First-principles data

[DD-RSH-CAM] monoclinic Hg₂PBrCl (space group C2/m), bromine vacancy defect: transition level ε(+/-) measured from the VBM = 2.26 eV, transition level ε(+/-) measured down from the CBM = 0.27 eV